Task: estimate the r2SCAN+rVV10 result for RaSb (space group No. 189).
Answer: formation energy -1.08 eV/atom

Q: What does HSEsol give for SrTa₂O₆ (space group No. 162)?
A: The calculated least direct gap is 6.07 eV, the calculated band gap with spin-orbit coupling is 6.03 eV, the density is 7.13 g/cm³ and the energy above competing phases is 32 meV/atom.
As measured, SrTa2O6 (orthorhombic, Pnma) has a band gap of 4.4 eV. As measured, SrTa2O6 (phase not stated) has a band gap of 4.4 eV (powder).